We ran r2SCAN meta-GGA on BaO₁₂Sr₃Zr₄ (space group Pm) (at 300 K) and found that its lattice heat conductivity is 2.7 W/m·K, its lattice thermal conductivity κl in the absence of isotopic disorder is 2.7 W/m·K, its lattice thermal conductivity including grain-boundary scattering (100 nm grains) is 2.2 W/m·K, its lattice component of thermal diffusivity is 1.1 mm²/s, its volumetric specific heat at constant volume is 2.42 MJ/(m³ K) and its anharmonic phonon linewidth as a percentage of phonon frequency (weighted by heat capacity) is 3.8.